DFT results

Task: estimate the r2SCAN+U shifted to the HSE06 gap result for BaEr₂NiO₅ [Immm, orthorhombic] (remark: 4f levels left out).
Answer: direct optical absorption onset E_onset at 1 μm⁻¹ 4.59 eV, computed blueshift of the absorption onset from the bandgap 0.92 eV, direct optical absorption onset E_onset at 10 μm⁻¹ 5.06 eV, 589 nm absorption coefficient due to k-conserving transitions 0.00 per μm and η_max of an ideal 0.5 μm thick solar cell (direct transitions only) 0.0 %